Q: What does r2SCAN+rVV10 with HSE06 band edges give for an In (101) coating on fluorite-type CdF2 (110)?
A: The electron Schottky barrier is 0.23 eV.

Q: What does r2SCAN+rVV10 with HSE06 band edges give for P63/mmc Ru(0001) on P-4m2 InGaP2(100) [zincblende (110)] (remark: this method failed a lab check: a barrier's change between two metals on one substrate)?
A: The electron Schottky barrier is 0.47 eV and the hole Schottky barrier is 1.31 eV.

Q: What does r2SCAN+rVV10 with HSE06 band edges give for Fm-3m Co2FeAl(100) on Pnma SrSnO3(010) (remark: this method failed a lab check: a barrier's change between two metals on one substrate)?
A: The electron Schottky barrier is 0.547 eV and the hole Schottky barrier is 3.03 eV.

Task: estimate the r2SCAN with hybrid band edges result for amorphous Hf0.8Al0.2O1.63N0.18 on 4H-SiC (remark: a learned potential made the glass; this method failed a lab check: barrier for electrons).
Answer: conduction band offset (Hf0.8Al0.2O1.63N0.18 relative to 4H-SiC) 0.699 eV

Task: estimate the r2SCAN+rVV10 with HSE06 band edges result for P63/mmc Cr2AlC(10-10) on Cmc21 SrBi2Ta2O9(110) (remark: this method failed a lab check: a barrier's change between two metals on one substrate).
Answer: electron Schottky barrier 0.18 eV and hole Schottky barrier 3.56 eV

Task: estimate the r2SCAN+rVV10 with HSE06 band edges result for a VN (100) contact to AlSb (100) (remark: this method failed a lab check: a barrier's change between two metals on one substrate).
Answer: electron Schottky barrier 1.15 eV and hole Schottky barrier 0.400 eV

Task: estimate the r2SCAN+rVV10 with HSE06 band edges result for a Li (110) contact to ZnWO4 (010) (remark: this method failed a lab check: a barrier's change between two metals on one substrate).
Answer: electron Schottky barrier 0.350 eV and hole Schottky barrier 4.00 eV

Task: estimate the r2SCAN+rVV10 with HSE06 band edges result for Pm-3m TiRu(110) on F-43m InP(110) (remark: this method failed a lab check: a barrier's change between two metals on one substrate).
Answer: electron Schottky barrier -0.0303 eV and hole Schottky barrier 1.41 eV

Q: What does r2SCAN with hybrid band edges give for an a-Ba0.6Al0.4O1.2/GaN stack (remark: a learned potential made the glass; this method failed a lab check: barrier for electrons)?
A: The conduction band offset (Ba0.6Al0.4O1.2 relative to GaN) is 1.798 eV.

Q: What does r2SCAN with HSE06 band edges give for Ca5Au2 on diamond(111) (remark: this method failed its lab check)?
A: The electron Schottky barrier is 4.11 eV and the hole Schottky barrier is 1.19 eV.

Task: estimate the r2SCAN+rVV10 with HSE06 band edges result for a HoTe (100) contact to ThOSe (001) (remark: this method failed a lab check: a barrier's change between two metals on one substrate; 4f levels left out).
Answer: electron Schottky barrier -0.441 eV and hole Schottky barrier 1.75 eV

Q: What does r2SCAN+rVV10 with HSE06 band edges give for Pm-3m Ni3Ge(100) on P21/c Bi2O3(10-1) (remark: this method failed a lab check: a barrier's change between two metals on one substrate)?
A: The electron Schottky barrier is 1.09 eV and the hole Schottky barrier is 1.97 eV.

Q: What does r2SCAN with HSE06 band edges give for Lu on Ge(001)?
A: The electron Schottky barrier is 0.0322 eV and the hole Schottky barrier is 0.620 eV.

Task: estimate the r2SCAN+rVV10 with HSE06 band edges result for a Lu (10-10) contact to LiCl (100) (remark: this method failed a lab check: a barrier's change between two metals on one substrate).
Answer: electron Schottky barrier 2.70 eV and hole Schottky barrier 5.19 eV

Q: What does r2SCAN+rVV10 with HSE06 band edges give for an Y3Ge5 (011) contact to ZnSe (100) (remark: this method failed a lab check: a barrier's change between two metals on one substrate)?
A: The electron Schottky barrier is 0.95 eV and the hole Schottky barrier is 1.39 eV.

Q: What does r2SCAN with HSE06 band edges give for a Hf2Au contact to SiGe (110) (remark: this method failed its lab check)?
A: The electron Schottky barrier is 0.42 eV and the hole Schottky barrier is 0.61 eV.